Crystal & Space group & Method & Volume of the unit cell (12 atoms) [Å³] & Volume per atom [Å³] \\
\hline
Hf2TaTiCr8 & P-4m2 & MACE-MPA-0 (machine-learned potential) & 173.5 & 14.46 \\